{"formula": "Y2CaSe4", "sg": "Cmcm", "xc": "r2SCAN+rVV10", "hole mass (along c) [m_e]": 0.31, "hole mass (along b) [m_e]": 1.3, "hole mass (along a) [m_e]": 3.0}
{"formula": "Al4GaPd2", "sg": "R-3m", "xc": "r²SCAN", "states at the Fermi level per eV per atom of its element (Pd 4d)": 0.13, "states at the Fermi level per eV per atom of its element (Ga 4s)": 0.039, "states at the Fermi level per eV per atom of its element (Ga 4p)": 0.37, "states at the Fermi level per eV per atom of its element (Al 3p)": 0.34}
{"formula": "GaZn5", "sg": "P-62m", "xc": "r²SCAN", "calculated band gap [eV]": 0.00}
{"formula": "cubic InN", "case": "zirconium-for-indium substitution", "xc": "HSE06", "remark": "further charges may be stable", "transition level above valence band (+1/0) [eV]": 0.47, "transition level below conduction band (+1/0) [eV]": 0.00}
{"formula": "Cu3SbS4", "sg": "P-43m", "xc": "PBEsol", "lowest optical phonon at the zone centre (negative if imaginary) [cm⁻¹]": 71.48}
{"formula": "WMoNb2Se8", "sg": "Pm", "case": "-2% isotropic strain within the (001) plane", "xc": "r2SCAN+D3(BJ)", "lattice constant a [Å]": 5.743, "lattice constant b [Å]": 3.316, "lattice constant c [Å]": 13.05, "density [g/cm³]": 7.410, "shortest distance from W to its first shell of neighbours [Å]": 2.524, "longest distance from W to its first shell of neighbours [Å]": 2.531}
{"formula": "SnSr6O8", "sg": "Fm-3m", "xc": "r²SCAN", "calculated band gap [eV]": 2.91}
{"formula": "r-BN", "sg": "R3m", "case": "pressure: 1.5 GPa", "xc": "r2SCAN+rVV10", "remark": "doubtful", "hole mass (harmonic mean over directions) [m_e]": 0.915}
{"formula": "Rh5MnMg4", "sg": "P4/mmm", "xc": "r²SCAN", "largest spin moment within a sphere [μB]": 3.79}
{"formula": "AuRb5O2S", "sg": "P4/mmm", "xc": "r2SCAN+rVV10", "mean electron effective mass [m_e]": 1.00}
{"formula": "Rb4P2S6", "sg": "P2_1/c", "xc": "r2SCAN+rVV10", "electron mass (at 2° from c) [m_e]": 1.1, "electron mass (along b) [m_e]": 1.2, "electron mass (at 2° from the normal to the bc plane) [m_e]": 32}
{"formula": "WOBr4", "sg": "I4", "case": "nitrogen-for-oxygen substitution, chemical potentials set by the host's decomposition products", "xc": "r2SCAN+rVV10 with HSE06 band edges", "remark": "further charges may be stable", "formation energy with Fermi level at valence band top (charge 0) [eV]": 1.54, "formation energy with Fermi level at valence band top (charge -1) [eV]": 2.34}
{"formula": "AcCsS2", "sg": "R-3m", "xc": "HSE06", "calculated band gap [eV]": 3.57}
{"formula": "NbYO4", "sg": "P2/c", "xc": "HSE06+BSE", "binding energy of the lowest direct exciton [eV]": 1.081, "energy of the lowest bright exciton [eV]": 4.873, "refractive index at 589 nm with excitons": 2.232}
{"formula": "Zn3Sc2Y", "sg": "P4/mmm", "xc": "r²SCAN", "plasma frequency [eV]": 4.19, "rms Fermi velocity [×10⁵ m/s]": 4.03, "resistivity times mean free path [×10⁻¹⁶ Ω m²]": 12.2, "lowest plasma frequency [eV]": 3.74, "highest plasma frequency [eV]": 4.39, "resistivity times mean free path along best axis [×10⁻¹⁶ Ω m²]": 11.2}
{"formula": "P-4m2 InGaSb2(100) [zincblende (110)] on R3m InSe(0001)", "xc": "r2SCAN+rVV10 with HSE06 band edges", "valence offset (film less substrate) [eV]": 1.20, "conduction offset (film less substrate) [eV]": 0.19}
{"formula": "Zn3IrCa", "sg": "P4/nmm", "xc": "r²SCAN", "resistivity times mean free path along worst axis [×10⁻¹⁶ Ω m²]": 20.1}
{"formula": "RuInTlH6", "sg": "P312", "xc": "PBEsol", "remark": "doubtful", "lattice constant c [Å]": 5.824, "mean distance from the Tl site to its 6 nearest neighbours [Å]": 2.387}
{"formula": "Al2Ni9Ta", "sg": "P4/mmm", "xc": "r²SCAN", "width of hyperbolic range [eV]": 0.00, "mean interband ε2 from 800 to 2500 nm": 48}
{"formula": "PtPd14V", "sg": "P4/mmm", "xc": "r2SCAN + spin-orbit coupling", "orbital moments (spins along c, V) [μB]": -0.006, "orbital moments (spins along c, Pt) [μB]": 0.127, "orbital moments (spins along [110], V) [μB]": 0.030, "orbital moments (spins along [110], Pt) [μB]": 0.146}
{"formula": "C16H14CdN6S4", "sg": "P-1", "case": "electrons in the conduction band", "xc": "HSE06 + spin-orbit coupling", "remark": "The electrons are so heavy that they may hop rather than move in bands, which the calculation assumes", "Seebeck coefficient at 900 K (doping 1e+18 per cm³) [μV/K]": -722, "Seebeck coefficient at 900 K (doping 1e+19 per cm³) [μV/K]": -523, "Seebeck coefficient at 900 K (doping 1e+20 per cm³) [μV/K]": -323, "Seebeck coefficient at 900 K (doping 1e+21 per cm³) [μV/K]": -108}
{"formula": "Li2Te(111) deposited on InP(110)", "xc": "r2SCAN+rVV10 with HSE06 band edges", "valence offset (film less substrate) [eV]": -0.425, "conduction offset (film less substrate) [eV]": 1.11}
{"formula": "ordered PbS0.5Se0.5", "sg": "P-4m2", "xc": "HSE12", "volume [Å³/atom]": 38.0}
{"formula": "defect chalcopyrite CdGa2Se4", "sg": "I-4", "xc": "r2SCAN+rVV10 and r2SCAN", "remark": "signs depend on the cell's orientation", "piezoelectric strain coefficient (d14) [pC/N]": -5.2, "piezoelectric strain coefficient (d15) [pC/N]": -1.1, "piezoelectric strain coefficient (d31) [pC/N]": -0.6, "piezoelectric strain coefficient (d36) [pC/N]": -7.2}